compound  space group  functional  remark  magnetic moment per formula unit [μB]
Co2S3O8  C2/c, No. 15  DFT (r2SCAN)  -  0.00
Pt2CrTiO6  P2/m  r²SCAN+U  the magnetic order is undecided  0.00